Task: estimate the HSE result for Sr2SiGeH12 (space group R-3m, No. 166).
Answer: a 6.681 angstrom, lattice parameter c 12.51 angstrom, D_calc 2.967 g/cm³, nearest-neighbor distance averaged over all atoms 1.741 angstrom, shortest Si–neighbor distance in the first coordination shell 1.593 angstrom and maximum distance from Si to its first-shell neighbors 1.593 angstrom